With DFT-HSE06, we obtain for PbGeSnSSe$_{2}$ (No. 38) a theoretical band-gap energy of 0.31 eV.
Calculations on Al$_{3}$Zr$_{2}$ (No. 43) (-3% biaxial strain in the (001) plane) with HSE12s yield a mean density of states in a window of roughly ±0.2 eV centred on E$_{F}$ of 0.419 states/eV per atom.
With DFT-r2SCAN, we obtain for strontium orthostannate (No. 55) an ion-clamped dielectric constant of 3.68, an ε$_{0}$ − ε$_{∞}$ of 8.12, an index of refraction of 1.92, a n$_{max}$ − n$_{min}$ of 0.070, an electronic zero-frequency reflectivity R(0) of 0.099 and an electronic part of the polarisability (α$_{el}$) of 11.7 Å³ per formula unit.
Calculations on RhNiFeV (No. 47) with DFT-r2SCAN yield an interband ε$_{2}$ at 3 eV of 23 and an interband ε$_{2}$ at 5 eV of 6.9.